Computed values

KAc2Cl7 (space group No. 166); r²SCAN+rVV10; calculated band gap 5.51 eV
PdPtSn4 (space group P4/mmm); PBEsol+DMFT; calculated band gap 0.00 eV